Computed values

[r²SCAN] TaPa2Na3N6 (C2/m): a-axis hole effective mass = 0.97 m_e, hole effective mass along the b axis = 1.4 m_e, hole effective mass perpendicular to the ab plane = 6.3 m_e